{"formula": "CsPuO2", "sg": "R-3m", "xc": "r2SCAN", "energy above hull [meV/atom]": 47, "cohesive energy [eV/atom]": 5.04, "states at Fermi level [per eV per atom]": 0.11, "unenhanced Sommerfeld coefficient [mJ/(mol K²)]": 1.04, "density [g/cm³]": 8.54, "formation energy with spin-orbit coupling [eV/atom]": -2.626}
{"formula": "YAgSe2", "sg": "P2_12_12_1", "xc": "r2SCAN", "isochoric heat capacity (50 K) [J/(mol K)]": 45.6, "isochoric heat capacity (100 K) [J/(mol K)]": 77.2, "isochoric heat capacity (200 K) [J/(mol K)]": 93.2, "isochoric heat capacity (298 K) [J/(mol K)]": 96.8, "isochoric heat capacity (600 K) [J/(mol K)]": 98.8, "isochoric heat capacity (1000 K) [J/(mol K)]": 99.6}
{"formula": "Y2HfO5", "sg": "Cmcm", "xc": "r2SCAN", "vibrational entropy (50 K) [J/(mol K)]": 9.6, "vibrational entropy (100 K) [J/(mol K)]": 40.0, "vibrational entropy (200 K) [J/(mol K)]": 106.4, "vibrational entropy (298 K) [J/(mol K)]": 164.0, "vibrational entropy (600 K) [J/(mol K)]": 285.6, "vibrational entropy (1000 K) [J/(mol K)]": 383.2}
{"formula": "FePdNi2B2", "sg": "Fmm2", "xc": "PBEsol+DMFT", "remark": "not the ground state", "electronic heat capacity coefficient γ [mJ/(mol K²)]": 22.368}
{"formula": "Ba3Sn5", "sg": "Cmcm", "xc": "r2SCAN", "energy above hull [meV/atom]": 11, "cohesive energy [eV/atom]": 3.52, "states at Fermi level [per eV per atom]": 0.46, "unenhanced Sommerfeld coefficient [mJ/(mol K²)]": 8.72, "density [g/cm³]": 5.86, "formation energy with spin-orbit coupling [eV/atom]": -0.725}
{"formula": "SrCu2GeSe4", "sg": "Ama2", "xc": "r2SCAN", "isochoric heat capacity (50 K) [J/(mol K)]": 80.0, "isochoric heat capacity (100 K) [J/(mol K)]": 143.2, "isochoric heat capacity (200 K) [J/(mol K)]": 181.6, "isochoric heat capacity (298 K) [J/(mol K)]": 191.2, "isochoric heat capacity (600 K) [J/(mol K)]": 197.6, "isochoric heat capacity (1000 K) [J/(mol K)]": 198.4}
{"formula": "Mg3Rh2Ga9", "sg": "Immm", "xc": "r2SCAN", "energy above hull [meV/atom]": 43, "cohesive energy [eV/atom]": 3.29, "states at Fermi level [per eV per atom]": 0.27, "unenhanced Sommerfeld coefficient [mJ/(mol K²)]": 8.8, "density [g/cm³]": 6.47}
{"formula": "yttrium borate (YBO3)", "sg": "P-1", "xc": "r2SCAN", "vibrational entropy (50 K) [J/(mol K)]": 3.5, "vibrational entropy (100 K) [J/(mol K)]": 18.0, "vibrational entropy (200 K) [J/(mol K)]": 51.0, "vibrational entropy (298 K) [J/(mol K)]": 80.0, "vibrational entropy (600 K) [J/(mol K)]": 146.0, "vibrational entropy (1000 K) [J/(mol K)]": 203.5}